When BaPb2P2O8 (space group No. 160) is calculated with HSE06, the formation energy per atom is -2.35 eV/atom.

When bixbyite indium sesquioxide (space group No. 206) is calculated with r²SCAN+D3(BJ), the formation energy per atom is -1.90 eV/atom. Experiment gives In2O3 (Ia-3) a formation enthalpy of -927.4 kJ/mol (298 K).

When SnTaWO7 (space group No. 11) is calculated with r2SCAN, the formation energy per atom is -2.25 eV/atom.

We ran TM on ordered Cd0.4Hg0.4Zn0.2Se0.4S0.6 (space group No. 8) (remark: doubtful: it includes the strain energy of another functional's geometry) and found that its formation energy per atom is -0.41 eV/atom.

When antimony sulfide iodide (SbSI) (space group No. 62) is calculated with r2SCAN, the formation energy per atom is -0.37 eV/atom. As measured, SbSI (phase not stated) has a formation enthalpy of -25.4 kcal/mol (vapour pressure measurement).

We ran r2SCAN on ZrRhP (space group No. 11) and found that its formation energy per atom is -1.38 eV/atom.

When BaAg2As2 (space group No. 139) is calculated with TM (remark: doubtful: it includes the strain energy of another functional's geometry), the formation energy per atom is -0.51 eV/atom.

We ran PBEsol on Nb3Tc4Ga2 (space group No. 139) and found that its formation energy per atom is -0.31 eV/atom.

When InTa7O19 (space group P-6c2) is calculated with r2SCAN, the formation energy per atom is -2.96 eV/atom.

We ran r²SCAN+rVV10 on Sr3Mg2Cu2Sb4 (space group No. 164) and found that its formation energy per atom is -0.86 eV/atom.

We ran PET-OMat-S (machine-learned potential) on TaGeBi (space group P4/nmm) and found that its formation energy per atom is 0.07 eV/atom.

When Ta5VPt2 (space group No. 115) (ferromagnetic) is calculated with TM (remark: doubtful: it includes the strain energy of another functional's geometry), the formation energy per atom is -0.38 eV/atom.

We ran r2SCAN on TmGa2Te3 (space group No. 71) and found that its formation energy per atom is -0.72 eV/atom.

We ran r2SCAN on Ca3In2Ga (space group No. 164) and found that its formation energy per atom is -0.53 eV/atom.

When Lu3PBi2 (space group No. 164) is calculated with HSE06 (remark: doubtful: it includes the strain energy of another functional's geometry), the formation energy per atom is -1.16 eV/atom.

When MnRu4Ge3 (space group No. 139) is calculated with r2SCAN, the formation energy per atom is -0.27 eV/atom.